DFT results

## hexagonal NiSb(10-11)/orthorhombic Zn₂SnO₄(001) [spinel (100)]
r²SCAN+rVV10 results
shortest nearest-neighbor distance across the interface: 1.91 Å
interfacial dipole shift: 0.18 eV

## orthorhombic HfSi₂(010)/tetragonal BaSrTi₂O₆(110) [perovskite (100)]
r²SCAN+rVV10 results
shortest nearest-neighbor distance across the interface: 2.09 Å
interfacial dipole shift: 0.12 eV

## tetragonal MnAl(001)/trigonal Nd₂O₂Se(01-11)
r²SCAN+rVV10 results
shortest nearest-neighbor distance across the interface: 1.86 Å
interfacial dipole shift: 1.60 eV

## face-centered cubic Al(111)/rhombohedral Al₂O₃(0001)
r²SCAN+rVV10 results
shortest nearest-neighbor distance across the interface: 2.01 Å
interfacial dipole shift: 0.56 eV

## hexagonal WC(10-10)/cubic TlBr(110)
r²SCAN+rVV10 results
shortest nearest-neighbor distance across the interface: 3.26 Å
interfacial dipole shift: 0.08 eV

## cubic HfN(100)/tetragonal ScVO₄(110)
r²SCAN+rVV10 results
shortest nearest-neighbor distance across the interface: 1.97 Å
interfacial dipole shift: -2.89 eV

## body-centered cubic Nb(110)/cubic LaN(100), fit 2
r²SCAN+rVV10 results
shortest nearest-neighbor distance across the interface: 2.02 Å
interfacial dipole shift: 2.49 eV

## hexagonal WN(10-10)/tetragonal CdZnTe₂(001) [zincblende (100)]
r²SCAN+rVV10 results
shortest nearest-neighbor distance across the interface: 2.19 Å
interfacial dipole shift: -0.302 eV